Simulation summary

r2SCAN gives ScAgAl (P-6m2) a cell volume V (3 atoms) of 56.44 Å³. SevenNet-l3i5 (machine-learned potential) gives YAg₂P₂ (I4/mmm, tetragonal) a cell volume V (Z = 2) of 190.4 Å³. r2SCAN+rVV10 predicts that CsGaS₂-mC16 has a cell volume V of 482.6 Å³ and a number of atoms in the cell of 16. r2SCAN predicts that AgCNS (R3m, rhombohedral) has a cell volume V (hexagonal axes) of 272.5 Å³, a number of atoms in the cell of 12 and a volume per atom of 22.71 Å³. mBEEF predicts that TiNiCo2 (P4/mmm) (remark: doubtful) has a cell volume V (4 atoms) of 46.37 Å³. EAM (force field) gives FePt₂Au (P4/mmm, tetragonal) (remark: doubtful: it relaxed to a cell whose proportions differ from the given one's by over 8%) a cell volume V (4 atoms) of 56.93 Å³. r2SCAN+rVV10 gives Tl₃GaF₆ (P2₁/c, monoclinic) a cell volume V of 350.4 Å³, a number of atoms in the cell of 20 and a volume per atom of 17.52 Å³. PET-OMat-S (machine-learned potential) gives CoPtNi₃ (R3m, rhombohedral) a cell volume V (hexagonal axes) of 180.8 Å³ and a number of atoms in the cell of 15. r2SCAN+D3(BJ) predicts that gallium dibromide (C2/m, monoclinic) has a cell volume V (12 atoms) of 384.8 Å³ and a volume per atom of 32.07 Å³. LDA predicts that TaRhIr2 (P4/mmm) has a cell volume V of 56.99 Å³ and a number of atoms in the cell of 4. PET-OMAD-S (machine-learned potential) predicts that YAl₂N₃ (Amm2, orthorhombic) has a cell volume V of 296.7 Å³, a number of formula units Z of 4 and a volume per atom of 12.36 Å³. r2SCAN predicts that Zn6S5Se (R3) has a cell volume V (hexagonal axes) of 722.2 Å³ and a number of atoms in the cell of 36. r2SCAN predicts that BaLuMgO2(BO3) (P4bm) has a cell volume V (18 atoms) of 214.0 Å³. PET-OMat-S (machine-learned potential) predicts that Pb4GeSn3 (P2) has a cell volume V of 306.3 Å³ and a number of formula units Z of 1. revTPSS gives Nb₁₂ZnSb₃ (Fm-3, cubic) a cell volume V (64 atoms) of 1144 Å³. PBEsol predicts that WNbCSi (Pmm2, orthorhombic) has a cell volume V (4 atoms) of 53.52 Å³ and a volume per atom of 13.38 Å³. PBE predicts that Al2InP2As (Cm) has a cell volume V of 562.6 Å³ and a number of formula units Z of 4. PBEsol gives Fe₂NiZn (P4/mmm, tetragonal) a cell volume V (4 atoms) of 45.57 Å³ and a volume per atom of 11.39 Å³. r2SCAN gives Mg2SiO4 (Fd-3m) a cell volume V (56 atoms) of 523.6 Å³. PET-OMat-S (machine-learned potential) gives WNiIrRh (I-4m2) a cell volume V of 110.7 Å³ and a number of atoms in the cell of 8. PBEsol predicts that chromium titanium aluminum carbide (P6₃/mmc, hexagonal) has a cell volume V (12 atoms) of 127.1 Å³. PBEsol gives Au₃Cd₂AsO₆ (C2/m, monoclinic) a cell volume V (Z = 2) of 335.1 Å³. PBE gives NiMn₂F₆ (P-31m, trigonal) a cell volume V of 111.8 Å³ and a number of atoms in the cell of 9. PBE predicts that MgZnO₂ (Pmc2₁, orthorhombic) has a cell volume V (8 atoms) of 98.19 Å³. PBE predicts that Sb₄P₃Cl₃ (Cm, monoclinic) has a cell volume V of 593.6 Å³, a number of formula units Z of 2 and a volume per atom of 29.68 Å³. r2SCAN gives Ba5Nb4O15 (P-3m1) a cell volume V of 345.8 Å³ and a number of atoms in the cell of 24. PBE gives tantalum arsenide (I4₁md, tetragonal) a cell volume V (Z = 4) of 141.1 Å³. BLYP predicts that half-Heusler TiNiSb has a cell volume V of 221.3 Å³ and a number of atoms in the cell of 12. SevenNet-0 (machine-learned potential) predicts that RbPrO₂ (R-3m, rhombohedral) has a cell volume V (hexagonal axes, Z = 3) of 235.6 Å³. PBEsol gives YCo₂B₂ (I4/mmm, tetragonal) a cell volume V of 114.4 Å³ and a number of atoms in the cell of 10. r2SCAN predicts that SrZrPt2 (P4/mmm) has a cell volume V of 87.07 Å³, a number of atoms in the cell of 4 and a volume per atom of 21.77 Å³. vdW-DF-cx gives LiHf₂N₃ (P-3m1, trigonal) a cell volume V of 68.47 Å³ and a number of formula units Z of 1.